| formula | space group | method | V_zz(K) [×10²¹ V/m²] | V_zz(Pt) [×10²¹ V/m²] | V_zz(Cl) [×10²¹ V/m²] | EFG asymmetry (Cl) | magnitude of e²qQ/h at the Cl site [MHz] | highest Cl NQR frequency [MHz] |
|---|---|---|---|---|---|---|---|---|
| antifluorite K2PtCl6 | Fm-3m | r2SCAN+rVV10 | 0.00 | 0.00 | 26.5 | 0.00 | 52.3 | 26.1 |